Calculated properties

crystal; symmetry; case; functional; remark; result
I-42d CuBSe2(110) on R-3c ScBO3(10-14); -; -; r2SCAN+rVV10; -; "work of interfacial separation 0.67 J/m^2; shortest distance across the interface 1.43 angstrom; interface dipole 0.66 eV"
orthorhombic V₅Fe₆Al; #71; -; r²SCAN; -; "saturation magnetization 0.38 T; DOS spin polarization at E_F -18 %"
Ni2Te3O8; C2/c; -; Boltzmann equation in r2SCAN+U; without scattering by spins; "r2SCAN+U Boltzmann-transport phonon thermal conductivity anisotropy factor (highest/lowest direction) at T = 300 K 1.28; lattice thermal conductivity along the least conductive direction at 300 K (BTE, r2SCAN+U) 3.33 W/m-K; average lattice thermal conductivity at 300 K from the Boltzmann transport equation with r2SCAN+U 3.68 W/m-K; r2SCAN+U direction-averaged lattice thermal conductivity κ_L for 20 nm grains at 300 K 1.69 W/m-K"
monoclinic IrSnTe; #14; -4.5% (001) biaxial strain, out-of-plane dimension fixed; r²SCAN; without LO-TO splitting; highest Γ-point phonon frequency 258 1/cm
Ca3Zn8Ga3; Immm; -; r²SCAN; -; "nearest-neighbour Zn–Ga distance 2.56 angstrom; Zn–Zn nearest-neighbor distance 2.57 angstrom; nearest-neighbour Ca–Zn distance 3.06 angstrom"
hexagonal PbTaS₂; #194; (10-10)-oriented surface, a half layer of Pb₂S₄ termination above Ta; r²SCAN; -; isotropic surface stress f (tensile positive) -0.4 N/m
rhombohedral PbZn₃Se₃Te; #160; in the CdZn₃Se₃Te lattice; PBEsol; -; lowest optical-branch frequency at the BZ center (negative for an imaginary mode) -27.47 1/cm
tetragonal C₂₄H₂₀BRb; #121; -; r2SCAN+rVV10 and r2SCAN; -; "Fröhlich polaron constant α of conduction electrons 0.946; polaronic binding energy of a conduction electron 28 meV; electron polaron effective mass 2.4 m0; average ħω_LO 30 meV"
Ca2AuP; R-3m; -; r2SCAN+rVV10; -; "energy above the hull (EAH) 109 meV atom⁻¹; cohesive energy (E_coh) 3.95 eV atom⁻¹; D_calc 4.90 g/cm³; E_form (SOC) -0.979 eV atom⁻¹"
monoclinic SO₃; #14; 300 K; r2SCAN+rVV10; -; isochoric volumetric heat capacity 2.02 MJ/(m³ K)
CeAg3Cl7; Cm; -; r2SCAN+rVV10; -; "energy above the hull (EAH) 61 meV atom⁻¹; cohesive energy (E_coh) 3.46 eV atom⁻¹; D_calc 4.11 g/cm³"
tetragonal Fe₇Co₅PtNi; #99; at 20 GPa; revTPSS; -; "density of states within about 0.4 eV of the Fermi energy 0.837 states/eV per atom; spin polarization ratio near the Fermi energy -64.20 %; maximum local spin moment 2.785 μ_B"
triclinic C₅H₈N₂O₅; #2; -; r2SCAN+rVV10; -; "C 2p orbital occupancy per atom 2.1; occupied C 2p band center relative to the valence band maximum -5.42 eV; H 1s orbital occupancy per atom 0.5; occupied H 1s band center relative to the valence band maximum -6.38 eV; O 2p orbital occupancy per atom 4.7; occupied O 2p band center relative to the valence band maximum -3.63 eV"
orthorhombic Y₂SiB₃; #69; -; r²SCAN; -; B_0 146 GPa
trigonal AcCrUO₆; #163; -; r2SCAN+U; -; basal-plane hole effective mass 3.3 m0
tetragonal La₂ScIr₃Ge₄; #115; -; r²SCAN; -; cell volume per atom 20 Å³ per atom